DFT results

crystal, symmetry, method, enthalpy of formation [eV/atom]
Au1 Ca4 Sb3, "P63/mmc, No. 194", DFT-r2SCAN, -0.98